First-principles data

compound; symmetry; method; remark; bulk over shear modulus; longitudinal sound speed [km/s]; transverse sound speed [km/s]; mean sound speed [km/s]; Debye temperature [K]; minimum lattice thermal conductivity [W/(m K)]
ErFNaO₄P; C2/m; r²SCAN; -; 2.15; 6.06; 3.25; 3.63; 475; 1.4
AuMg₆Pt₅; Cmmm; r²SCAN; metallic, and in good metals electrons carry most of the heat; 2.18; 4.25; 2.27; 2.54; 301; 0.78
Cd₂Mn₃O₈; C2/m; r2SCAN+U; -; 2.75; 6.31; 3.12; 3.50; 465; 1.4
W2Se3S; P-6m2; r2SCAN+rVV10; -; 1.37; 3.48; 2.12; 2.34; 256; 0.58
CoSnTi; Pnma; r²SCAN; metallic, and in good metals electrons carry most of the heat; 2.16; 4.93; 2.64; 2.94; 344; 0.87
SrAg2AlSi; Imm2; r²SCAN; metallic, and in good metals electrons carry most of the heat; 2.17; 4.49; 2.40; 2.68; 288; 0.68
CsV2SbO8; P21/c; r²SCAN; -; 1.61; 3.45; 2.01; 2.23; 261; 0.64
U2SiO8·2H2O; Fddd; r²SCAN; -; 2.05; 4.44; 2.41; 2.69; 343; 0.95
H₆LiN₃Na₂; P4₂/m; r²SCAN; -; 1.71; 5.62; 3.23; 3.58; 519; 1.6
CuHf₄S₈; F-43m; r²SCAN; metallic, and in good metals electrons carry most of the heat; 1.99; 4.34; 2.38; 2.65; 285; 0.66
B₃Co₇; P6₃mc; r²SCAN; metallic, and in good metals electrons carry most of the heat; 2.26; 6.98; 3.68; 4.11; 589; 1.8
C₂₃H₂₉O₄P; P1; r2SCAN+rVV10; -; 2.53; 3.55; 1.81; 2.03; 287; 0.90
BGe₂V₆; P-62m; r²SCAN; metallic, and in good metals electrons carry most of the heat; 1.56; 6.89; 4.05; 4.49; 573; 1.5
orthoferrite SmFeO3; Pnma; r2SCAN+U; -; 2.17; 6.52; 3.49; 3.90; 511; 1.5
Na3OsO5; P3121; r²SCAN; -; 2.07; 4.15; 2.25; 2.51; 317; 0.87
CaTaF₇ (calcium heptafluorotantalate); P2₁/m; r²SCAN; -; 2.43; 4.32; 2.23; 2.49; 324; 0.93
(C₄H₁₀O₂N)Cl·H₂O; P1; r2SCAN+rVV10; -; 1.96; 4.26; 2.35; 2.61; 379; 1.2
Y8CP3Te4; R-3m; r2SCAN+rVV10; metallic, and in good metals electrons carry most of the heat; 1.50; 5.28; 3.14; 3.47; 354; 0.75
LaY2Mg3Ir3; Amm2; r²SCAN; metallic, and in good metals electrons carry most of the heat; 2.41; 4.14; 2.14; 2.39; 258; 0.61
Sc3Co2Al; P4/mmm; r²SCAN; metallic, and in good metals electrons carry most of the heat; 1.43; 6.23; 3.74; 4.14; 480; 1.2
O₄TaTi; P2₁/c; r2SCAN+U; -; 2.13; 7.20; 3.87; 4.32; 571; 1.6
BaRuO4; P21/c; r²SCAN; -; 2.65; 3.88; 1.95; 2.18; 251; 0.65
CuInZrS3; P21/m; r²SCAN; -; 2.45; 3.67; 1.89; 2.11; 224; 0.53
Ba4CaS5; R-3m; r2SCAN+rVV10; -; 1.76; 4.60; 2.62; 2.91; 277; 0.56